Sn$_3$Ge$_2$ (R$\bar{3}$m, #166) was studied in DFT (r2SCAN), where its volume of the unit cell (hexagonal axes) equals 903.6 Å³ and its number of formula units Z equals 6.